At the r²SCAN level, Y2Co (space group Pnma) shows an electrons per atom (filled shells, Y 4d) of 2.2, a band centre from the Fermi level (filled shells, Y 4d) of -1.36 eV, an electrons per atom (filled shells, Co 3d) of 7.9 and a band centre from the Fermi level (filled shells, Co 3d) of -1.45 eV.
According to r²SCAN, La3ZnAl3 (space group C2/m, #12) has an electrons per atom (filled shells, La 5d) of 2.2, a band centre from the Fermi level (filled shells, La 5d) of -1.50 eV, an electrons per atom (filled shells, La 4f) of 0.1, a band centre from the Fermi level (filled shells, La 4f) of -0.99 eV, an electrons per atom (filled shells, Zn 3d) of 9.9 and a band centre from the Fermi level (filled shells, Zn 3d) of -7.16 eV.